| crystal | space group | functional | remark | result |
|---|---|---|---|---|
| r-BS | R-3m | r2SCAN+rVV10 | - | unit cell volume (hexagonal axes, 12 atoms) 164.8 Å³ |
| AlGaS3 | R3c | PET-OMAD-S (machine-learned potential) | - | unit cell volume (hexagonal axes) 525.7 Å³; number of atoms in the cell 30 |
| AgAsBiCl | R3m | PBE+D3(BJ) | - | unit cell volume (hexagonal axes) 292.5 Å³; number of atoms in the cell 12 |
| Ge3N8Sn3 | R-3m | MACE-MPA-0 (machine-learned potential) | - | unit cell volume (hexagonal axes) 496.6 Å³; number of formula units Z 3; volume per atom 11.82 Å³ |
| Ni3PdTi8 | P4/mmm | r2SCAN meta-GGA | - | unit cell volume (Z = 1) 177.8 Å³ |
| Ca5MgSn3 | Imm2 | r2SCAN meta-GGA | - | unit cell volume 613.4 Å³; number of atoms in the cell 18 |
| C54-Si2Ti | - | r2SCAN meta-GGA | - | unit cell volume (Z = 8) 335.0 Å³ |
| AsCsS5Se | Pmn2_1 | r2SCAN+rVV10 | - | unit cell volume 470.4 Å³; number of formula units Z 2; volume per atom 29.40 Å³ |
| Sc3Mg3In2 | R3m | r2SCAN+rVV10 | - | unit cell volume (hexagonal axes) 526.8 Å³; number of atoms in the cell 24; volume per atom 21.95 Å³ |
| CrCuAl | I4mm | mBEEF | not the ground state; doubtful | unit cell volume (6 atoms) 73.20 Å³; volume per atom 12.20 Å³ |
| LuO6Sc3 | Ibca | r2SCAN meta-GGA | - | unit cell volume 991.2 Å³; number of formula units Z 8 |
| AgBiIn2 | P4/mmm | DFT-LDA | - | unit cell volume 93.63 Å³; number of formula units Z 1 |
| Bi4GeSe8Sn | Cm | PET-MAD-S 1.6+D3(BJ) (machine-learned potential) | - | unit cell volume 779.5 Å³; number of atoms in the cell 28; volume per atom 27.84 Å³ |
| Ca2HgO3 | Immm | BLYP | - | unit cell volume 179.8 Å³; number of formula units Z 2 |
| InNi2Sn2 | Pmmn | r2SCAN+rVV10 | - | unit cell volume (10 atoms) 177.8 Å³; volume per atom 17.78 Å³ |
| Co2FePtNi2 | P4mm | GGA-PBEsol | - | unit cell volume (Z = 1) 68.93 Å³; volume per atom 11.49 Å³ |
| perite (BiClO2Pb) | - | AM05 | - | unit cell volume (20 atoms) 392.6 Å³ |
| CLaNi2Sb | Cmcm | HSE06 hybrid DFT | - | unit cell volume 335.2 Å³; number of atoms in the cell 20 |
| CoKLaO4 | P4/nmm | r2SCAN+U | - | unit cell volume 193.8 Å³; number of atoms in the cell 14 |
| GeN4Pb2Zr | Cm | MACE-MPA-0 (machine-learned potential) | - | unit cell volume (Z = 2) 276.1 Å³ |
| Ga3NO3 | P6_3/m | GGA-PBEsol | - | unit cell volume 182.9 Å³; number of atoms in the cell 14; volume per atom 13.06 Å³ |
| Ag7Ni3 | C2/m | PET-OMat-S (machine-learned potential) | - | unit cell volume (20 atoms) 312.2 Å³ |
| C2N3TaTi4 | R-3m | r2SCAN meta-GGA | - | unit cell volume (hexagonal axes, 30 atoms) 298.8 Å³; volume per atom 9.960 Å³ |
| BiGa2Ir4Nb4Sb | I-4 | LDA+U | - | unit cell volume (Z = 2) 448.2 Å³ |